DFT results

intermetallic HfRuGa₂ in P2₁/m, #11 was studied in r2SCAN, where its zz component of the Hf electric-field-gradient tensor in its principal axis system equals 18.2 ×10²¹ V/m², its Hf quadrupolar asymmetry parameter ηQ equals 0.98, its magnitude of CQ(Hf) equals 1480 MHz, its highest nuclear quadrupole resonance frequency of hafnium equals 284 MHz, its zz component of the Ru electric-field-gradient tensor in its principal axis system equals 5.80 ×10²¹ V/m² and its Ru quadrupolar asymmetry parameter ηQ equals 0.21. The (112̄0) facet of chromium molybdenum vanadium nitride Cr₂MoVN₄ in P6̄m2, #187 (5.5 Å film) was studied in PBEsol+DMFT, where its long-time d-shell moment in the paramagnet (maximum over sites) equals 0.630 Bohr magnetons, its maximum instantaneous local moment of a d shell equals 2.038 Bohr magnetons and its mass enhancement m*/m equals 1.453. NaSnN in P63mc (at 300 K) was studied in r2SCAN+rVV10, where its frequency below which phonons contribute 50% of κL equals 96 cm-1 and its frequency below which phonons contribute 90% of κL equals 161 cm-1. Within HSE06+SOC, negative charge carriers (e⁻) in C₃H₄KN₇O in P2₁, #4 (remark: The electrons are so heavy that they may hop rather than move in bands, which the calculation assumes) is found to have a (PF/τ)_max (600 K) of 6.9 ×10¹⁰ W/(m K² s) and a (PF/τ)_max (900 K) of 6.4 ×10¹⁰ W/(m K² s).